PET-OMAD-S (machine-learned potential) gives Cs2GeCl5Br (No. 107) (+1.5% uniaxial strain along [001]) an E(ε) − E(0) of 0.246 meV atom⁻¹ and an applied uniaxial stress (σ > 0 for tension) of 0.175 GPa.

PBEsol+DMFT gives the (001) surface of TiTaB3 (Cmcm) (9.2 Å film) a calculated Eg of 0.00 eV.

r2SCAN+rVV10 with HSE06 band edges gives antisite As on the In sublattice in CuPt-ordered In2AsP (No. 160) (site 3a at 0 0 0) (remark: further charges may be stable) a number of unpaired electrons in the +2 charge state of 0.00, a number of unpaired electrons in the +1 charge state of 1 and a number of unpaired electrons in the 0 charge state of 0.00.

DFT (r2SCAN) predicts that Eu2(HPO3)3 (No. 2) has a mean Bader charge on europium atoms of 2.25 e, a mean Bader charge on hydrogen atoms of -0.58 e, a mean Bader charge on phosphorus atoms of 3.67 e and a mean Bader charge on oxygen atoms of -1.53 e.

DFT (PBEsol) predicts that CoNi3Pd2 (No. 156) has an enthalpy of formation of 0.08 eV atom⁻¹.

DFT (r2SCAN) predicts that Ba8Ni2Cu (No. 12) has a spontaneous magnetization of 0.012 T and an electron spin polarisation at εF of 4 %.

r2SCAN+rVV10 predicts that face-centered cubic Al(100) grown on orthorhombic BaMgF4(010) has a shortest nearest-neighbor distance across the interface of 2.07 Å and an interface dipole of 1.33 eV.

DFT (r2SCAN) predicts that W4IrPtNi2Al8 (Fmm2) (remark: doubtful: two programs disagree under PBEsol) has an optical constant k at λ = 589 nm of 3.317.

r2SCAN+U+rVV10 and HSE06 predicts that C2H9FeNO7P2 (No. 2) has a frequency of the strongest IR mode of 2537 cm⁻¹, an intensity of the strongest infrared line of 4789 km/mol, a ΣI_IR of 19184 km/mol and a highest polar longitudinal optical phonon frequency of 3528 cm⁻¹.

r2SCAN and HSE06 gives CsGd(CO3)2 (No. 2) an electronic contribution to the dielectric constant of 2.76, an ionic dielectric constant of 5.04, a refractive index of 1.66, a birefringence δ of 0.073, a reflectivity below the band gap of 0.062 and an electronic polarizability of 12.6 Å³ per formula unit.

r2SCAN+rVV10 predicts that C14H14N4O2 (No. 2) has an enthalpy of formation of -0.14 eV atom⁻¹.

DFT (r2SCAN) predicts that Ti4MnRh5 (No. 123) has a volume per atom of 14.6 Å^3/atom.